Task: estimate the r2SCAN meta-GGA result for Rb₂KRhH₆ [Fm3̄m].
Answer: bulk over shear modulus 1.55, longitudinal sound speed 3.81 km/s, transverse sound speed 2.25 km/s, mean sound speed 2.49 km/s, Debye temperature 296 K and minimum lattice thermal conductivity 0.74 W/(m K)

Q: What does HSE06 + SOC give for La2Ag2O2TeSe [P4mm]?
A: The undoped Seebeck coefficient with scattering by density of states (900 K) is -858 μV/K.

Task: estimate the r2SCAN+rVV10 shifted to the HSE06 gap result for Tl₃YCl₆ [C2].
Answer: onset of direct absorption at 1 per μm 4.73 eV, calculated onset above band gap 0.11 eV, onset of direct absorption at 10 per μm 4.95 eV, direct absorption at 589 nm 0.00 per μm and efficiency of an ideal solar cell 0.5 μm thick by direct absorption 0.0 %

Q: What does HSE06 + SOC give for hole carriers in Cu₃SbSe₄ [I4̄2m]?
A: The Seebeck coefficient at 600 K (doping 1e+18 per cm³) is 3 μV/K, the Seebeck coefficient at 600 K (doping 1e+19 per cm³) is 8 μV/K, the Seebeck coefficient at 600 K (doping 1e+20 per cm³) is 60 μV/K and the Seebeck coefficient at 600 K (doping 1e+21 per cm³) is 85 μV/K.